Calculated properties

[r2SCAN+rVV10] cerium indium telluride CeInTe2 in R-3m, rhombohedral: energy offset ΔE to the next same-spin valence band = 0.38 eV
[r2SCAN] MoCr2B4 in Immm: net magnetic moment μ = 0.00 μB/atom